DFT results

Within r2SCAN, TiAl3-type Pd$_3$Ta is found to have an intraband plasma frequency of 4.53 eV, an RMS Fermi velocity of 5.98 ×10⁵ m/s, an electrical resistivity times electron MFP of 15.0 ×10⁻¹⁶ Ω m², a minimum unscreened plasma frequency of 4.02 eV, a ħω_p (max) of 4.77 eV and a resistivity–mean free path product along the best axis of 13.9 ×10⁻¹⁶ Ω m². Within r2SCAN, Ga$_3$CuY$_2$ [P3m1] is found to have an intraband plasma frequency of 2.50 eV, an RMS Fermi velocity of 4.95 ×10⁵ m/s, an electrical resistivity times electron MFP of 42.3 ×10⁻¹⁶ Ω m², a minimum unscreened plasma frequency of 1.39 eV, a ħω_p (max) of 2.90 eV and a resistivity–mean free path product along the best axis of 32.4 ×10⁻¹⁶ Ω m².